Simulation summary

Within DFT-r2SCAN, Mg$_3$Ag$_5$In (P6$_3$/mcm, No. 193) is found to have a calculated band-gap energy of 0.00 eV.

Within DFT (LDA), HfSn2PtSe8 (Cm) is found to have a calculated band-gap energy of 0.40 eV.

Within r2SCANh, LiH$_4$PCO$_3$ (P2$_1$/c, No. 14) (+1.2% uniaxial strain parallel to [010]) is found to have a calculated band-gap energy of 7.34 eV.

Within DD-RSH-CAM, Cs$_6$OTe$_2$ (P$\bar{3}$m1, No. 164) is found to have a calculated band-gap energy of 3.45 eV.